Simulation summary

With r2SCAN+U, we obtain for TiCrMnO6 (space group P4_2nm) a zz component of the Mn electric-field-gradient tensor in its principal axis system of 1.14 ×10²¹ V/m², a η_Q(Mn) of 0.06, a Mn quadrupolar coupling magnitude of 9.06 MHz, a highest Mn NQR frequency of 2.72 MHz, a zz component of the Cr electric-field-gradient tensor in its principal axis system of -8.71 ×10²¹ V/m² and a η_Q(Cr) of 0.22.

Calculations on CrRb2Br2Cl2 (space group Cmce) with r2SCAN+U+rVV10 yield a zz component of the Cl electric-field-gradient tensor in its principal axis system of 10.4 ×10²¹ V/m², a η_Q(Cl) of 0.18, a Cl quadrupolar coupling magnitude of 20.6 MHz and a highest Cl NQR frequency of 10.3 MHz.

With r2SCAN+rVV10, we obtain for RaCeCuS3 (space group Cmcm) a zz component of the Ra electric-field-gradient tensor in its principal axis system of -6.15 ×10²¹ V/m², a η_Q(Ra) of 0.25, a zz component of the Cu electric-field-gradient tensor in its principal axis system of -1.93 ×10²¹ V/m², a η_Q(Cu) of 0.07, a Cu quadrupolar coupling magnitude of 10.3 MHz and a highest Cu NQR frequency of 5.13 MHz.

Calculations on BiSnSr2N (space group P4/mmm) with r2SCAN+rVV10 yield a zz component of the Sr electric-field-gradient tensor in its principal axis system of -13.1 ×10²¹ V/m², a η_Q(Sr) of 0.20, a Sr quadrupolar coupling magnitude of 96.6 MHz, a highest Sr NQR frequency of 16.0 MHz, a zz component of the Sn electric-field-gradient tensor in its principal axis system of -4.78 ×10²¹ V/m² and a η_Q(Sn) of 0.00.

With DFT-r2SCAN, we obtain for CsRe3O6F10 (space group P-1) a zz component of the Cs electric-field-gradient tensor in its principal axis system of -2.50 ×10²¹ V/m², a η_Q(Cs) of 0.50, a Cs quadrupolar coupling magnitude of 0.207 MHz and a highest Cs NQR frequency of 0.043 MHz.

Calculations on Rh4Ca3Ge4 (space group I-43m) with DFT-r2SCAN yield a zz component of the Ge electric-field-gradient tensor in its principal axis system of -12.3 ×10²¹ V/m², a η_Q(Ge) of 0.00, a Ge quadrupolar coupling magnitude of 58.3 MHz and a highest Ge NQR frequency of 9.72 MHz.

Calculations on Al3Pd2Ba (space group Cmcm) with DFT-r2SCAN yield a zz component of the Ba electric-field-gradient tensor in its principal axis system of -12.5 ×10²¹ V/m², a η_Q(Ba) of 0.56, a Ba quadrupolar coupling magnitude of 71.3 MHz, a highest Ba NQR frequency of 37.4 MHz, a zz component of the Pd electric-field-gradient tensor in its principal axis system of -6.11 ×10²¹ V/m² and a η_Q(Pd) of 0.33.

Calculations on C12H14CuO7P2 (space group C2/c) with r2SCAN+rVV10 yield a zz component of the Cu electric-field-gradient tensor in its principal axis system of 18.7 ×10²¹ V/m², a η_Q(Cu) of 0.78, a Cu quadrupolar coupling magnitude of 99.7 MHz, a highest Cu NQR frequency of 54.7 MHz, a zz component of the P electric-field-gradient tensor in its principal axis system of 3.26 ×10²¹ V/m² and a η_Q(P) of 0.52.

With DFT-r2SCAN, we obtain for SnZn2Rh4Ti (space group P4/mmm) a zz component of the Sn electric-field-gradient tensor in its principal axis system of -0.85 ×10²¹ V/m² and a η_Q(Sn) of 0.00.

With DFT-r2SCAN, we obtain for Ni3Co2Fe3 (space group Immm) a zz component of the Co electric-field-gradient tensor in its principal axis system of 1.01 ×10²¹ V/m², a η_Q(Co) of 0.88, a Co quadrupolar coupling magnitude of 10.3 MHz and a highest Co NQR frequency of 2.02 MHz.

With r2SCAN+rVV10, we obtain for HgCsBr3 (space group P3_121) a zz component of the Cs electric-field-gradient tensor in its principal axis system of -2.35 ×10²¹ V/m², a η_Q(Cs) of 0.69, a Cs quadrupolar coupling magnitude of 0.195 MHz and a highest Cs NQR frequency of 0.040 MHz.

With DFT-r2SCAN, we obtain for Ta4YC4 (space group I4/m) a zz component of the C electric-field-gradient tensor in its principal axis system of -0.41 ×10²¹ V/m² and a η_Q(C) of 0.52.

With r2SCAN+U, we obtain for Mn2ZnF6 (space group P4_2/mnm) a zz component of the Zn electric-field-gradient tensor in its principal axis system of 2.12 ×10²¹ V/m², a η_Q(Zn) of 0.13, a Zn quadrupolar coupling magnitude of 6.26 MHz, a highest Zn NQR frequency of 1.87 MHz, a zz component of the Mn electric-field-gradient tensor in its principal axis system of 2.60 ×10²¹ V/m² and a η_Q(Mn) of 0.04.

With r2SCAN+rVV10, we obtain for K5Rb2O2I3 (space group I4/mmm) a zz component of the Rb electric-field-gradient tensor in its principal axis system of -8.01 ×10²¹ V/m², a η_Q(Rb) of 0.00, a Rb quadrupolar coupling magnitude of 25.9 MHz, a highest Rb NQR frequency of 12.9 MHz, a zz component of the O electric-field-gradient tensor in its principal axis system of -0.23 ×10²¹ V/m² and a η_Q(O) of 0.00.

With DFT-r2SCAN, we obtain for In2Zr5Sc (space group Pbam) a zz component of the Sc electric-field-gradient tensor in its principal axis system of -1.51 ×10²¹ V/m², a η_Q(Sc) of 0.31, a Sc quadrupolar coupling magnitude of 8.03 MHz, a highest Sc NQR frequency of 1.70 MHz, a zz component of the In electric-field-gradient tensor in its principal axis system of -0.55 ×10²¹ V/m² and a η_Q(In) of 0.99.

With DFT-r2SCAN, we obtain for SnZrGe (space group Cmcm) a zz component of the Ge electric-field-gradient tensor in its principal axis system of 11.1 ×10²¹ V/m², a η_Q(Ge) of 0.76, a Ge quadrupolar coupling magnitude of 52.6 MHz and a highest Ge NQR frequency of 8.35 MHz.